Calculated properties

crystal & symmetry & system & functional & remark & result \\
\hline
Na3NpS4 & P2/c, monoclinic & - & r2SCAN shifted to the HSE06 gap & - & computed absorption edge offset above E_g 0.14 eV; direct absorption edge (α = 10 μm⁻¹) 1.32 eV; absorption coefficient at 589 nm from direct transitions 13 per μm; ideal PCE at 0.5 μm absorber thickness (direct transitions only) 28.0 % \\
Tl3Np3ZrS8 & R-3m & - & r2SCAN+rVV10 & - & average Bader volume of Tl 30.8 Å^3; average Bader volume of Np 20.9 Å^3; average Bader volume of Zr 12.9 Å^3; average Bader volume of S 29.6 Å^3 \\
P6222 NbGe2(0001) on Fm-3m Li2O(111) & - & - & r2SCAN+rVV10 & this method failed a lab check: work of separation & work of separation per unit area 0.850 J/m2 \\
TiTe2 & P63mc, hexagonal & As_{Te} defect (site 1 of 2), on 1 of 16 sublattice sites & rev-vdW-DF2 & doubtful: it includes the strain energy of another functional's geometry & substitution energy 0.7 eV \\